Computed values

Cu2ZnGeO4 (space group P2/c, No. 13) by DFT-r2SCAN (remark: no self-trapped carrier was found) => energy gain on self-trapping of an excess electron 0.00 eV